K2Ni2CrF9 in P4mm was studied in PBE, where its max. atomic moment equals 2.29 μ_B, its magnetization equals 0.00 T, its absolute value of the spin polarization at E_F equals 0.0 % and its energy of the lowest non-ferromagnetic order relative to the ferromagnetic state equals -85 meV per magnetic atom. PbMn19O20 in I-4 was studied in r2SCAN+U, where its max. atomic moment equals 4.01 μ_B, its magnetization equals 0.11 T and its energy of the lowest non-ferromagnetic order relative to the ferromagnetic state equals -167 meV per magnetic atom. Within r2SCAN+U, Mg2Cr(PO4)2 in P-1 is found to have a max. atomic moment of 3.06 μ_B, a magnetization of 0.00 T and an energy of the lowest non-ferromagnetic order relative to the ferromagnetic state of -8 meV per magnetic atom. PuNi in Cmcm was studied in r2SCAN, where its max. atomic moment equals 4.84 μ_B, its magnetization equals 1.65 T and its absolute value of the spin polarization at E_F equals 71 %. Within r2SCAN, Mn4O2I3Br in Amm2 is found to have a max. atomic moment of 3.95 μ_B, a magnetization of 0.00 T and an energy of the lowest non-ferromagnetic order relative to the ferromagnetic state of -159 meV per magnetic atom. Within r2SCAN, Cs2CdPdBr6 in Fm-3m is found to have a max. atomic moment of 0.96 μ_B, a magnetization of 0.00 T, an absolute value of the spin polarization at E_F of 0.0 % and an energy of the lowest non-ferromagnetic order relative to the ferromagnetic state of -107 meV per magnetic atom. Y2Ru2I in R-3m was studied in r2SCAN (remark: the magnetic order is undecided), where its max. atomic moment equals 0.61 μ_B, its magnetization equals 0.11 T, its absolute value of the spin polarization at E_F equals 8 % and its energy of the lowest non-ferromagnetic order relative to the ferromagnetic state equals 0.0 meV per magnetic atom. CoMnF6 in C2 was studied in r2SCAN+U, where its max. atomic moment equals 3.24 μ_B and its energy of the lowest non-ferromagnetic order relative to the ferromagnetic state equals -84 meV per magnetic atom. Within r2SCAN+U, Ca2Ni3Mn2O12 in C2/m is found to have a max. atomic moment of 2.52 μ_B, a magnetization of 0.00 T and an energy of the lowest non-ferromagnetic order relative to the ferromagnetic state of -2 meV per magnetic atom. Ni7Zn in Fm-3m was studied in r2SCAN, where its max. atomic moment equals 0.81 μ_B, its magnetization equals 0.58 T, its absolute value of the spin polarization at E_F equals 65 % and its energy of the lowest non-ferromagnetic order relative to the ferromagnetic state equals 46 meV per magnetic atom. Within r2SCAN+U+rVV10, Ba3Cr2WO9 in R-3m is found to have a max. atomic moment of 2.25 μ_B, a magnetization of 0.00 T and an energy of the lowest non-ferromagnetic order relative to the ferromagnetic state of -132.5 meV per magnetic atom. ScTa2CoB4 in Immm was studied in r2SCAN, where its max. atomic moment equals 0.19 μ_B, its magnetization equals 0.02 T, its absolute value of the spin polarization at E_F equals 9 % and its energy of the lowest non-ferromagnetic order relative to the ferromagnetic state equals 1 meV per magnetic atom. K2MnCl5 in P4/mmm was studied in r2SCAN+U+rVV10, where its max. atomic moment equals 3.75 μ_B, its magnetization equals 0.00 T and its energy of the lowest non-ferromagnetic order relative to the ferromagnetic state equals -53 meV per magnetic atom. Within r2SCAN, RbMn2N2 in I4/mmm is found to have a max. atomic moment of 3.07 μ_B, a magnetization of 0.00 T, an absolute value of the spin polarization at E_F of 0.0 % and an energy of the lowest non-ferromagnetic order relative to the ferromagnetic state of -301 meV per magnetic atom. Within r2SCAN, Mn3Co3B2 in Amm2 is found to have a max. atomic moment of 3.39 μ_B, a magnetization of 1.99 T, an absolute value of the spin polarization at E_F of 1 % and an energy of the lowest non-ferromagnetic order relative to the ferromagnetic state of 40 meV per magnetic atom. Within r2SCAN+U, BiFeO3 in P31c is found to have a max. atomic moment of 3.93 μ_B, a magnetization of 0.00 T and an energy of the lowest non-ferromagnetic order relative to the ferromagnetic state of -137 meV per magnetic atom. In experiments on BiFeO3 (R3c), the saturation magnetisation is 0.0146 T (nanostructure, 300 K, weak ferromagnetism, nanocrystalline film, from hysteresis loop). In experiments on BiFeO3 (perovskite, R3c), the ordered moment is 3.7 μB (for Fe, neutron diffraction).